## Rb2KNpF8 (I-4m2, tetragonal)
r2SCAN+U results
calculated band-gap energy: 1.6 eV

## Sr2CeThP4 (P2/m, monoclinic)
r2SCAN+rVV10 results
bulk modulus B_0: 70 GPa

## C11H17NO9Zn (P1, triclinic)
r2SCAN+rVV10 results
stiffness matrix element C24: -0.7 GPa
stiffness matrix element C25: -1.8 GPa
stiffness matrix element C26: -8.1 GPa
stiffness matrix element C34: 0.7 GPa
stiffness matrix element C35: 2.0 GPa
stiffness matrix element C36: -2.1 GPa

## C6H5IN2O2 (P-1)
r2SCAN+rVV10 results
stiffness matrix element C45: 6.1 GPa
stiffness matrix element C46: -2.0 GPa
stiffness matrix element C56: -4.8 GPa

## La2Rh4BiSb3 (P-4m2)
r²SCAN results
orbital-resolved DOS at E_F for La 5d (eV⁻¹ per La atom): 0.62
orbital-resolved DOS at E_F for La 4f (eV⁻¹ per La atom): 0.11
orbital-resolved DOS at E_F for Rh 4d (eV⁻¹ per Rh atom): 0.57
orbital-resolved DOS at E_F for Bi 6s (eV⁻¹ per Bi atom): 0.068
orbital-resolved DOS at E_F for Bi 6p (eV⁻¹ per Bi atom): 0.21
orbital-resolved DOS at E_F for Sb 5s (eV⁻¹ per Sb atom): 0.030

## NiAs-type TiSb (P63/mmc, hexagonal)
r²SCAN results
plasma frequency ω_p: 2.10 eV
Fermi-surface rms average of v_F: 2.13 ×10⁵ m/s
product of resistivity and mean free path: 26.1 ×10⁻¹⁶ Ω m²
lowest Drude plasma frequency: 1.65 eV
plasma frequency along the direction where it is highest: 2.78 eV
ρλ along the most favorable axis: 16.1 ×10⁻¹⁶ Ω m²

## La3LuO6 (Pm, monoclinic)
DD-r2SCANH results
calculated largest eigenvalue gap in the neighborhood of the Fermi level: 6.112 eV
calculated energy of the lowest unoccupied state relative to the highest occupied state: 6.112 eV

## La6ZnAl5 (Cmmm)
r²SCAN results
average volume per atom: 28 Å³ per atom

## zinc-blende AlAs (F-43m), C on As's site next to C on As's site
r²SCAN results
minimum computed energy of the pair at 5.68 Å relative to the pair at its shortest separation (total charge -2): -0.31 eV

## Mg5AgAu4 (P4/mmm, tetragonal)
r²SCAN results
real relative permittivity (n² − k²) at 633 nm: -29
Im(ε) at 633 nm: 15

## Cr2TeO6 (P42/mnm)
r2SCAN+U results
volumetric mass density: 5.79 g/cm³
ΔE vs. competing phases: -124 meV atom⁻¹

## FrAs4O6I (P6/mmm, hexagonal)
r2SCAN+rVV10 results
V_zz(O): 10.5 ×10²¹ V/m²
electric field gradient asymmetry η at the oxygen nucleus: 0.86
size of the O NMR quadrupolar coupling C_Q: 6.50 MHz
max. NQR freq. (O): 1.76 MHz
V_zz(I): 2.68 ×10²¹ V/m²
electric field gradient asymmetry η at the iodine nucleus: 0.00

## ThRh2In2 (Cmc21, orthorhombic)
rev-vdW-DF2 results
volumetric mass density: 10.46 g/cm³
ΔE vs. competing phases: 22 meV atom⁻¹
total density of states (TDOS) at E_F: 0.46 per eV per atom

## La2PdAu3Al4 (P-4m2)
r²SCAN results
orbital-resolved DOS at E_F for La 5d (eV⁻¹ per La atom): 0.93
orbital-resolved DOS at E_F for La 4f (eV⁻¹ per La atom): 0.078
orbital-resolved DOS at E_F for Pd 4d (eV⁻¹ per Pd atom): 0.24
orbital-resolved DOS at E_F for Au 5d (eV⁻¹ per Au atom): 0.096
orbital-resolved DOS at E_F for Al 3p (eV⁻¹ per Al atom): 0.50

## Y2ScPt7P3 (I-4m2, tetragonal)
r²SCAN results
modulus of rigidity: 55.1 GPa
Young's modulus of elasticity: 150 GPa
lateral contraction ratio ν: 0.36
volumetric mass density: 12.6 g/cm³
bulk modulus under hydrostatic loading: 178 GPa
elastic anisotropy (universal index): 0.14

## Cr5RhIr6 (Immm, orthorhombic)
r²SCAN results
D(E_F) with spin-orbit interaction: 0.84 per eV per atom
cohesive energy with SOC: 5.33 eV per atom

## Mg2Ge3O8 (C2/m, monoclinic)
r²SCAN results
electronic part of the relative permittivity (ε_el): 3.30
lowest zone-centre optical mode frequency: 176 cm^-1
highest optical phonon frequency for q → 0 including the nonanalytic term: 780 cm^-1

## Y3CoRu2 (P4/mmm, tetragonal)
r²SCAN results
V_zz(Co): 0.74 ×10²¹ V/m²
electric field gradient asymmetry η at the cobalt nucleus: 0.00
size of the Co NMR quadrupolar coupling C_Q: 7.47 MHz
max. NQR freq. (Co): 1.60 MHz

## LaRuGe3 (I4mm, tetragonal)
r²SCAN results
remark: without LO-TO splitting
highest Γ-point phonon frequency: 274 cm^-1

## interface between rhodium dioxide and Ga2AsSb(001)
r2SCAN with HSE06 band edges results
remark: this method failed its lab check
Schottky barrier height for electrons: 0.62 eV
Schottky barrier height for holes: -0.20 eV

## LiSn3BiTe5, (11-20) thin film, ca. 9 Å thick, in the ordered crystal's own setting, outermost Sn sites occupied by Pb
PBEsol+D3(BJ) results
IP: 4.2 eV

## FrIn3Cl8 (P-3m1, trigonal)
r2SCAN+rVV10 results
m_e*: 0.52 m_0

## Co5Ir (Amm2)
r²SCAN results
average QTAIM atomic volume of Co: 10.5 Å3
average QTAIM atomic volume of Ir: 15.9 Å3

## As2Se3 (Pnma)
r2SCAN+rVV10 and r2SCAN results
wavenumber of the most intense infrared band: 92 cm^-1
maximum IR mode intensity: 770 km/mol
total integrated IR intensity: 2332 km/mol
highest polar longitudinal optical phonon frequency: 281 cm^-1

## wurtzite-derived Zn3MoN4, free carriers (electrons)
HSE06 with spin–orbit coupling results
maximum PF/τ at 300 K: 20 ×10¹⁰ W/(m K² s)
maximum PF/τ at 600 K: 34 ×10¹⁰ W/(m K² s)
maximum PF/τ at 900 K: 39 ×10¹⁰ W/(m K² s)

## Mg2Pt3O8 (C2/m), holes
HSE06 with spin–orbit coupling results
S at carrier concentration 1e+18 cm⁻³ and T = 600 K: 736 μV/K
S at carrier concentration 1e+19 cm⁻³ and T = 600 K: 538 μV/K
S at carrier concentration 1e+20 cm⁻³ and T = 600 K: 341 μV/K
S at carrier concentration 1e+21 cm⁻³ and T = 600 K: 156 μV/K

## film of yttrium oxyfluoride (0001) [R-3m] on hafnium nitride (100) [Fm-3m]
r2SCAN+rVV10 results
remark: this method missed its lab check
normal component of the film's electronic dielectric tensor: 3.11

## V2SSe3 (Pmm2, orthorhombic)
HISS results
magnetic moment: 0.3 Bohr magnetons per atom

## Hf4Zr3N8 (C2/m, monoclinic)
r²SCAN results
D(E_F) with spin-orbit interaction: 0.21 per eV per atom
cohesive energy with SOC: 7.16 eV per atom

## HfTaMo14 (Cmmm, orthorhombic)
r²SCAN results
interband part of Im ε(ω) at a photon energy of 0.5 eV: 51
interband part of Im ε(ω) at a photon energy of 0.75 eV: 33
interband part of Im ε(ω) at a photon energy of 1 eV: 34
interband part of Im ε(ω) at a photon energy of 1.25 eV: 37
interband part of Im ε(ω) at a photon energy of 1.5 eV: 33
interband part of Im ε(ω) at a photon energy of 2 eV: 28

## amorphous Nb44Ta21W18Ti17 oxide
r2SCAN with HSE06's shift results
remark: a learned potential made the glass
calculated E_Tauc: 4.101 eV
index of refraction (n) for 633 nm light: 2.068

## Ca5Ga2As6 (Pbam, orthorhombic)
r2SCAN with spin–orbit coupling results
remark: The undoped crystal's own electrons and holes change the coefficient by 10 μV/K or more up to 10¹⁹ per cm³ at 600 K and up to 10²⁰ at 900 K, and the second set's often at heavier doping and lower temperature too. Those values, of which some even have their sign reversed, hang on the gap, and on giving electrons and holes the same relaxation time. r2SCAN usually makes a gap too narrow. HSE06 gives these bands a gap of 0.69 eV
Seebeck tensor component S_cc at 600 K without doping: 49 μV/K
Seebeck tensor component S_cc at 900 K without doping: 49 μV/K